With DFT (r2SCAN), we obtain for MnPtAu2 (I4/mmm) a unit cell volume (Z = 4) of 261.6 Å³ and a volume per atom of 16.35 Å³.

With HSE06+D3, we obtain for Al2O (Fmmm) a unit-cell volume of 201.4 Å³ and a number of atoms in the cell of 12.